Formula	Symmetry	Functional	n(Ti 3d) per atom summed over filled states	DOS-weighted average of E − E_F over occupied Ti 3d states [eV]	n(Cu 3d) per atom summed over filled states	DOS-weighted average of E − E_F over occupied Cu 3d states [eV]	n(Zn 3d) per atom summed over filled states	DOS-weighted average of E − E_F over occupied Zn 3d states [eV]
TiCu5Zn4	P4/mmm	r²SCAN	3.0	-1.63	9.8	-3.39	10	-7.71